Simulation summary

- La6CBi2N in Fm-3m: r²SCAN+rVV10 volume per atom 27.3 Å3/atom
- TmAgPb in P-62m: DFT-r2SCAN (remark: metallic, and in good metals electrons carry most of the heat) B/G ratio 2.17, longitudinal speed of sound 3.31 km s⁻¹, shear wave velocity 1.77 km s⁻¹, average elastic wave velocity vm 1.98 km s⁻¹, Debye temp. 204 K, minimum lattice thermal conductivity 0.46 W/(m K)